With r²SCAN+rVV10 with HSE06 band edges, we obtain for F-43m GaSb(110) grown on Fdd2 Ag2O3(010) a valence band offset E_v(GaSb) − E_v(Ag2O3) of 1.71 eV and a conduction band offset E_c(GaSb) − E_c(Ag2O3) of 0.622 eV.
With r²SCAN+rVV10 with HSE06 band edges, we obtain for F-43m CdSe(100) grown on Pm-3m SrTiO3(100) a valence band offset E_v(CdSe) − E_v(SrTiO3) of 0.756 eV and a conduction band offset E_c(CdSe) − E_c(SrTiO3) of -1.19 eV.
Calculations on P2/c ScTaO4(010) grown on Fm-3m PbTe(111) with r²SCAN+rVV10 with HSE06 band edges yield a valence band offset E_v(ScTaO4) − E_v(PbTe) of -3.34 eV.
Calculations on P-3m1 Ge2Sb2Te5(0001) grown on Fm-3m CaF2(111) with r²SCAN+rVV10 with HSE06 band edges yield a valence band offset E_v(Ge2Sb2Te5) − E_v(CaF2) of 4.89 eV and a conduction band offset E_c(Ge2Sb2Te5) − E_c(CaF2) of -4.27 eV.
With r²SCAN+rVV10 with HSE06 band edges, we obtain for C2/m Sb2AsS2(20-1) grown on P42/nmc ZrO2(001) a valence band offset E_v(Sb2AsS2) − E_v(ZrO2) of 4.35 eV and a conduction band offset E_c(Sb2AsS2) − E_c(ZrO2) of -0.74 eV.
Calculations on R-3m SrCN2(11-20) grown on I-42d CuGaSe2(101), coincidence cell 2 with r²SCAN+rVV10 with HSE06 band edges yield a valence band offset E_v(SrCN2) − E_v(CuGaSe2) of -1.51 eV and a conduction band offset E_c(SrCN2) − E_c(CuGaSe2) of 1.53 eV.
With r²SCAN+rVV10 with HSE06 band edges, we obtain for P21/c As2Se3(010) grown on Imma Zn2SnO4(010) [spinel (110)] a valence band offset E_v(As2Se3) − E_v(Zn2SnO4) of 1.64 eV and a conduction band offset E_c(As2Se3) − E_c(Zn2SnO4) of 0.786 eV.
With r²SCAN+rVV10 with HSE06 band edges, we obtain for Pnma YScO3(001) grown on P4mm BaTiO3(110) a valence band offset E_v(YScO3) − E_v(BaTiO3) of 0.400 eV and a conduction band offset E_c(YScO3) − E_c(BaTiO3) of 3.42 eV.
With r²SCAN+rVV10 with HSE06 band edges, we obtain for P21/m ZrSe3(001) grown on Pna21 CdP2(100) a valence band offset E_v(ZrSe3) − E_v(CdP2) of -0.57 eV and a conduction band offset E_c(ZrSe3) − E_c(CdP2) of -1.74 eV.
With r²SCAN+rVV10 with HSE06 band edges, we obtain for I-42d ZnSnP2(100) grown on I4/mmm Sr4As2O(001) a valence band offset E_v(ZnSnP2) − E_v(Sr4As2O) of 0.136 eV and a conduction band offset E_c(ZnSnP2) − E_c(Sr4As2O) of 0.105 eV.
Calculations on Pnma SrCaSi(100) grown on Fmmm Rb2P3(001) with r²SCAN+rVV10 with HSE06 band edges yield a valence band offset E_v(SrCaSi) − E_v(Rb2P3) of 0.59 eV and a conduction band offset E_c(SrCaSi) − E_c(Rb2P3) of 0.07 eV.
Calculations on R-3m RbLuO2(10-11) on I-42d AgAlSe2(110) with r²SCAN+rVV10 with HSE06 band edges yield a valence band offset E_v(RbLuO2) − E_v(AgAlSe2) of -1.13 eV and a conduction band offset E_c(RbLuO2) − E_c(AgAlSe2) of 1.73 eV.
Calculations on Pmc21 AlInN2(100) [wurtzite (11-20)] grown on P21/c ZnAs2(100) with r²SCAN+rVV10 with HSE06 band edges yield a valence band offset E_v(AlInN2) − E_v(ZnAs2) of -1.79 eV and a conduction band offset E_c(AlInN2) − E_c(ZnAs2) of -0.15 eV.
Calculations on Fm-3m GeTe(100) grown on F-43m CdSe(110) with r²SCAN+rVV10 with HSE06 band edges yield a valence band offset E_v(GeTe) − E_v(CdSe) of 1.55 eV and a conduction band offset E_c(GeTe) − E_c(CdSe) of 0.44 eV.
Calculations on Fm-3m ZrO2(110) grown on P4/mmm K2PdCl4(201) with r²SCAN+rVV10 with HSE06 band edges yield a valence band offset E_v(ZrO2) − E_v(K2PdCl4) of 0.40 eV and a conduction band offset E_c(ZrO2) − E_c(K2PdCl4) of 2.35 eV.
With DFT-HSE06, we obtain for I-42d AgAlTe2(110) grown on I-42d AgInSe2(110) (remark: not checked against measurements) a valence band offset E_v(AgAlTe2) − E_v(AgInSe2) of 0.42 eV and a conduction band offset E_c(AgAlTe2) − E_c(AgInSe2) of 1.49 eV.
With r²SCAN+rVV10 with HSE06 band edges, we obtain for F-43m CdS(100) grown on Cmc21 Cs2Se3(010) a valence band offset E_v(CdS) − E_v(Cs2Se3) of 0.0227 eV and a conduction band offset E_c(CdS) − E_c(Cs2Se3) of 0.495 eV.
With r²SCAN+rVV10 with dielectric-dependent hybrid r²SCAN band edges, we obtain for P-4m2 AlInAs2(112) [zincblende (110)] on P-4m2 AlGaAs2(112) [zincblende (110)], fit 2 (remark: not checked against measurements) a valence band offset E_v(AlInAs2) − E_v(AlGaAs2) of 0.13 eV and a conduction band offset E_c(AlInAs2) − E_c(AlGaAs2) of -0.14 eV.
Calculations on R-3m Bi2Se3(0001) grown on P-6m2 GaSe(0001) with r²SCAN+rVV10 with HSE06 band edges yield a valence band offset E_v(Bi2Se3) − E_v(GaSe) of -0.30 eV.
With r²SCAN+rVV10 with HSE06 band edges, we obtain for R-3m Bi2Se3(0001) grown on Cmcm DyCl3(001) (remark: 4f levels left out) a valence band offset E_v(Bi2Se3) − E_v(DyCl3) of 2.78 eV.
Calculations on P42/nmc HfO2(101) on P63/mmc MoS2(0001) with r²SCAN+rVV10 with HSE06 band edges yield a valence band offset E_v(HfO2) − E_v(MoS2) of -2.39 eV and a conduction band offset E_c(HfO2) − E_c(MoS2) of 2.47 eV. When the interface of HfO2 with MoS2 is measured, the conduction band offset is 1.52 eV (HfO2's edge is the higher, monolayer MoS2).
With r²SCAN+rVV10 with HSE06 band edges, we obtain for I-42d CuGaSe2(110) grown on F-43m ZnSe(110) a valence band offset E_v(CuGaSe2) − E_v(ZnSe) of 0.73 eV. Experiment gives the interface of ZnSe with CuGaSe2 (chalcopyrite) a valence band offset of 0.6 eV (in size, XPS).
With r²SCAN+rVV10 with HSE06 band edges, we obtain for Fm-3m BaO(100) grown on F-43m GaN(100) a valence band offset E_v(BaO) − E_v(GaN) of -1.32 eV and a conduction band offset E_c(BaO) − E_c(GaN) of -1.10 eV.
With r²SCAN+rVV10 with HSE06 band edges, we obtain for Pm-3m LaAlO3(110) on Fm-3m ZrO2(110) a valence band offset E_v(LaAlO3) − E_v(ZrO2) of -0.76 eV and a conduction band offset E_c(LaAlO3) − E_c(ZrO2) of -0.88 eV.
With r²SCAN+rVV10 with HSE06 band edges, we obtain for C2/c SrGa4O7(100) on I-42d MgGeAs2(001) a valence band offset E_v(SrGa4O7) − E_v(MgGeAs2) of -3.03 eV and a conduction band offset E_c(SrGa4O7) − E_c(MgGeAs2) of -0.167 eV.
With r²SCAN+rVV10 with HSE06 band edges, we obtain for P-4m2 InGaP2(112) [zincblende (110)] grown on Pnma CaTiO3(010), coincidence cell 3 a valence band offset E_v(InGaP2) − E_v(CaTiO3) of 3.05 eV and a conduction band offset E_c(InGaP2) − E_c(CaTiO3) of 0.906 eV.
With r²SCAN+rVV10 with HSE06 band edges, we obtain for Fm-3m PrN(100) grown on F-43m GaAs(100) (remark: 4f levels left out) a valence band offset E_v(PrN) − E_v(GaAs) of -0.379 eV and a conduction band offset E_c(PrN) − E_c(GaAs) of -1.27 eV.
With r²SCAN+rVV10 with HSE06 band edges, we obtain for P42/nmc ZrO2(001) grown on Fd-3m C(100) a valence band offset E_v(ZrO2) − E_v(C) of -3.83 eV and a conduction band offset E_c(ZrO2) − E_c(C) of -3.44 eV.
With r²SCAN+rVV10 with HSE06 band edges, we obtain for R-3m KLaTe2(10-14) grown on I4/mmm Ba2ZnN2(001) a valence band offset E_v(KLaTe2) − E_v(Ba2ZnN2) of -1.22 eV and a conduction band offset E_c(KLaTe2) − E_c(Ba2ZnN2) of -0.44 eV.
With r²SCAN+rVV10 with HSE06 band edges, we obtain for F-43m SiC(110) grown on P42/nmc ZrO2(100) a valence band offset E_v(SiC) − E_v(ZrO2) of 2.50 eV and a conduction band offset E_c(SiC) − E_c(ZrO2) of -0.97 eV. Measurements on the interface of ZrO2 with SiC (4H) find a conduction band offset of 1.6 eV (ZrO2's edge is the higher).
Calculations on P21/m TiS3(10-1) grown on F-43m ThNiSn(110) with r²SCAN+rVV10 with HSE06 band edges yield a valence band offset E_v(TiS3) − E_v(ThNiSn) of -0.59 eV and a conduction band offset E_c(TiS3) − E_c(ThNiSn) of 0.27 eV.
With r²SCAN+rVV10 with HSE06 band edges, we obtain for Pbcn AlTaO4(010) grown on P3221 SiO2(01-11) a valence band offset E_v(AlTaO4) − E_v(SiO2) of 0.0860 eV and a conduction band offset E_c(AlTaO4) − E_c(SiO2) of -2.80 eV.